r²SCAN+U gives Sn$_2$CoF$_{11}$ in Ibam a 2p-projected electron count per F site in the occupied bands of 5.6 and an occupied F 2p band centre relative to the VBM of -2.03 eV.
r2SCAN meta-GGA gives In$_5$RhMg in P4/mmm a 4d-projected electron count per Rh site in the occupied bands of 8.5, a DOS-weighted average of E − E$_F$ over occupied Rh 4d states of -2.46 eV, a 5s-projected electron count per In site in the occupied bands of 1.2, a DOS-weighted average of E − E$_F$ over occupied In 5s states of -5.63 eV, a 5p-projected electron count per In site in the occupied bands of 2.1 and a DOS-weighted average of E − E$_F$ over occupied In 5p states of -3.55 eV.
r2SCAN meta-GGA predicts that Ir$_2$K$_3$O$_6$ in R$\bar{3}$ has a 3p-projected electron count per K site in the occupied bands of 6.0, an occupied K 3p band centre relative to the VBM of -13.45 eV, a 5d-projected electron count per Ir site in the occupied bands of 6.6, an occupied Ir 5d band centre relative to the VBM of -4.10 eV, a 2p-projected electron count per O site in the occupied bands of 4.9 and an occupied O 2p band centre relative to the VBM of -3.98 eV.
r2SCAN meta-GGA predicts that Zn$_3$AgPt$_4$La$_2$ in P$\bar{4}$m2 has a 5d-projected electron count per La site in the occupied bands of 2.2, a DOS-weighted average of E − E$_F$ over occupied La 5d states of -2.97 eV, a 4f-projected electron count per La site in the occupied bands of 0.2, a DOS-weighted average of E − E$_F$ over occupied La 4f states of -2.35 eV, a 5d-projected electron count per Pt site in the occupied bands of 9.2 and a DOS-weighted average of E − E$_F$ over occupied Pt 5d states of -3.24 eV.
r2SCAN meta-GGA predicts that ZnCuNi$_2$Sc$_4$ in R$\bar{3}$m has a 3d-projected electron count per Zn site in the occupied bands of 9.9 and a DOS-weighted average of E − E$_F$ over occupied Zn 3d states of -7.38 eV.
r2SCAN meta-GGA gives Al$_2$Pt$_2$Co$_2$MnTi in P$\bar{4}$m2 a 3d-projected electron count per Ti site in the occupied bands of 2.9, a DOS-weighted average of E − E$_F$ over occupied Ti 3d states of -2.91 eV, a 3d-projected electron count per Mn site in the occupied bands of 5.6, a DOS-weighted average of E − E$_F$ over occupied Mn 3d states of -2.97 eV, a 3d-projected electron count per Co site in the occupied bands of 7.9 and a DOS-weighted average of E − E$_F$ over occupied Co 3d states of -2.35 eV.
r²SCAN+rVV10 gives Y$_2$LaRb$_3$S$_6$ in C2/m a 3p-projected electron count per S site in the occupied bands of 4.9 and an occupied S 3p band centre relative to the VBM of -1.21 eV.
r²SCAN+rVV10 gives ZrScSb$_2$ in R$\bar{3}$m a 5p-projected electron count per Sb site in the occupied bands of 3.9 and a DOS-weighted average of E − E$_F$ over occupied Sb 5p states of -3.27 eV.
r²SCAN+rVV10 predicts that OsCl$_2$F$_2$ in Cmmm has a 5d-projected electron count per Os site in the occupied bands of 5.8, an occupied Os 5d band centre relative to the VBM of -3.12 eV, a 3p-projected electron count per Cl site in the occupied bands of 5.2, an occupied Cl 3p band centre relative to the VBM of -3.76 eV, a 2p-projected electron count per F site in the occupied bands of 5.5 and an occupied F 2p band centre relative to the VBM of -4.34 eV.
r2SCAN meta-GGA predicts that Sr2Rh4ZnSn3 in P-4m2 has a 5p-projected electron count per Sn site in the occupied bands of 2.9 and a DOS-weighted average of E − E$_F$ over occupied Sn 5p states of -3.05 eV.
r2SCAN meta-GGA gives GaLi$_3$Rb$_2$S$_4$ in Ibam a 4p-projected electron count per Rb site in the occupied bands of 6.0, an occupied Rb 4p band centre relative to the VBM of -10.17 eV, a 4s-projected electron count per Ga site in the occupied bands of 0.9, an occupied Ga 4s band centre relative to the VBM of -6.89 eV, a 4p-projected electron count per Ga site in the occupied bands of 1.8 and a 3p-projected electron count per S site in the occupied bands of 5.1.
r2SCAN meta-GGA gives GdCoC in P42/mmc a 5d-projected electron count per Gd site in the occupied bands of 2.1, a 4f-projected electron count per Gd site in the occupied bands of 7.1, a DOS-weighted average of E − E$_F$ over occupied Gd 4f states of -4.66 eV, a 3d-projected electron count per Co site in the occupied bands of 7.7, a DOS-weighted average of E − E$_F$ over occupied Co 3d states of -2.18 eV and a 2p-projected electron count per C site in the occupied bands of 3.4.